r2SCAN+rVV10 run on Mn0.05Mo0.95Te2 (space group P63/mmc), randomly substituted solid solution finished: mean nearest-neighbor Mo–Te bond distance = 2.72 Å, mean nearest-neighbor Mn–Te bond distance = 2.66 Å
r²SCAN run on Ni3Pt0.25Al0.75 (space group Pm-3m), randomly substituted solid solution finished: mean nearest-neighbor Ni–Pt bond distance = 2.54 Å, mean nearest-neighbor Ni–Al bond distance = 2.50 Å
r²SCAN run on Ni0.5Al3.5C3 (space group R-3m), randomly substituted solid solution finished: mean nearest-neighbor Al–C bond distance = 2.05 Å, mean nearest-neighbor Ni–C bond distance = 2.06 Å
r²SCAN run on Cu2CdSn0.083Ge0.917Se4 (space group I-42m), randomly substituted solid solution finished: mean nearest-neighbor Sn–Se bond distance = 2.56 Å, mean nearest-neighbor Ge–Se bond distance = 2.41 Å
r²SCAN run on Ca0.022Zn0.978Se (space group F-43m), randomly substituted solid solution finished: mean nearest-neighbor Zn–Se bond distance = 2.46 Å, mean nearest-neighbor Ca–Se bond distance = 2.75 Å
r²SCAN run on Ti2Al0.75In0.25C (space group P63/mmc), randomly substituted solid solution finished: mean nearest-neighbor Ti–Al bond distance = 2.92 Å, mean nearest-neighbor Ti–In bond distance = 2.94 Å, average first-neighbour Al–Al interatomic distance = 3.05 Å, mean nearest-neighbor Al–In bond distance = 3.10 Å, average first-neighbour In–In interatomic distance = 3.14 Å
r2SCAN+rVV10 run on Sc2Te2.688S0.312 (space group Fddd), randomly substituted solid solution finished: mean nearest-neighbor Sc–Te bond distance = 2.91 Å, mean nearest-neighbor Sc–S bond distance = 2.64 Å